Calculations on the scandium indium oxide Sc$_{3}$InO$_{6}$ [R3, #146] with GW (G0W0 from r²SCAN) yield an onset of strong absorption (10 per μm) of 6.188 eV, a reflectance at 589 nm of 11.17 %, a refractive index at 589 nm of 2.004, an extinction coefficient at 589 nm of 0.000, a refractive index at 193 nm of 2.932 and an extinction coefficient at 193 nm of 0.376.
Calculations on Ti$_{2}$NbZn$_{3}$ intermetallic [P4/mmm, #123] with r2SCAN meta-GGA yield a volume of 15.5 Å³/atom.